According to r2SCAN, Sc6IrGa5 [Cmmm] has a single-crystal elastic constant C44 of 68.9 GPa, a single-crystal elastic constant C55 of 68.0 GPa and a single-crystal elastic constant C66 of 16.0 GPa. At the HSE06 with spin–orbit coupling level, In0.125Al0.375Ga0.5N/GaN on ZnO(0001) shows a conduction band discontinuity ΔEc (positive if higher in the second layer) of -0.081 eV, a calculated bandgap of the first layer of 3.211 eV and a calculated bandgap of the second layer of 3.036 eV.